When CaAgTe2 [No. 123] is calculated with SG4, the volume of the unit cell (4 atoms) is 109.8 Å³ and the volume per atom is 27.45 Å³.
We ran HISS on Li2InAlS2Se2 [No. 1] and found that its cell volume V is 181.0 Å³ and its number of formula units Z is 1.
We ran r2SCAN+rVV10 on GeTeSe4 [No. 1] and found that its unit cell volume (72 atoms) is 2094 Å³ and its volume per atom is 29.08 Å³.
When Sc2IrO6 [No. 162] is calculated with DFT (r2SCAN), the conventional cell volume (9 atoms) is 100.7 Å³ and the volume per atom is 11.19 Å³.
When KNaSrSn [No. 216] is calculated with DFT (PBEsol), the unit-cell volume (16 atoms) is 519.4 Å³.
We ran r2SCAN+rVV10 on CsYS2 [No. 166] and found that its volume of the unit cell (hexagonal axes) is 343.8 Å³ and its number of formula units Z is 3.
When Cs2CeI5Br [No. 8] is calculated with DFT (PBEsol), the unit cell volume is 785.2 Å³ and the number of formula units Z is 2.
We ran DFT-LDA on Pt2SSeTe2 [R3m] and found that its unit cell volume (hexagonal axes) is 378.7 Å³, its number of formula units Z is 3 and its volume per atom is 21.04 Å³.
We ran DFT (PBEsol) on NaAuTe [No. 194] and found that its unit cell volume is 156.3 Å³, its number of atoms in the cell is 6 and its volume per atom is 26.06 Å³.
When hcp Al is calculated with DFT (PBEsol), the cell volume is 32.56 Å³ and the number of atoms in the cell is 2.
When LiAuO [No. 70] is calculated with PBE+D3(BJ), the unit cell volume (48 atoms) is 604.8 Å³.
We ran r2SCAN+U on CaCu3Ge4O12 [No. 204] and found that its cell volume is 376.4 Å³ and its number of formula units Z is 2.